First-principles data

Within PET-OMat-S (machine-learned potential), CsRb2Bi3Te2SSe3 [#8] is found to have a volume of the unit cell of 851.6 Å³ and a number of formula units Z of 2.